DFT results

[r2SCAN+rVV10] TlTmSe2 [R-3m], (10-14) surface, ending in Se over TlTm (remark: 4f levels left out): direction-averaged surface stress (tensile positive) = 0.5 N/m
[r2SCAN meta-GGA] Mn2As [No. 129], (101) facet, Mn-terminated, with Mn and As beneath: direction-averaged surface stress (tensile positive) = -1.2 N/m
[r2SCAN meta-GGA] BaAu [Pnma], (100) surface, ending in Au over Ba: direction-averaged surface stress (tensile positive) = -0.1 N/m
[r2SCAN meta-GGA] Ca2YW2O8(AsO4) [No. 88], (001) facet, terminated by 2 O, with Ca beneath: direction-averaged surface stress (tensile positive) = 0.9 N/m